Ni2RhPt3 (P4/mmm) / r²SCAN / second-order elastic constant C11: 412 GPa / second-order elastic constant C12: 142 GPa / second-order elastic constant C13: 190 GPa / second-order elastic constant C33: 316 GPa / second-order elastic constant C44: 140 GPa / second-order elastic constant C66: 85.5 GPa
norrishite (K0.5Li0.5MnSi2O6) / r2SCAN+U / second-order elastic constant C44: 11.7 GPa / second-order elastic constant C55: 4.0 GPa / second-order elastic constant C66: 78.3 GPa / second-order elastic constant C15: -0.5 GPa / second-order elastic constant C25: -0.2 GPa / second-order elastic constant C35: 0.1 GPa
NiFe3 (No. 123) / r²SCAN (remark: elastically unstable) / second-order elastic constant C11: 191 GPa / second-order elastic constant C12: 225 GPa / second-order elastic constant C13: 149 GPa / second-order elastic constant C33: 237 GPa / second-order elastic constant C44: 99.4 GPa / second-order elastic constant C66: 93.4 GPa
Bi3SnRh4Sr2 (No. 115) / r²SCAN / second-order elastic constant C11: 121 GPa / second-order elastic constant C12: 57.8 GPa / second-order elastic constant C13: 81.7 GPa / second-order elastic constant C33: 123 GPa / second-order elastic constant C44: 25.0 GPa / second-order elastic constant C66: 19.5 GPa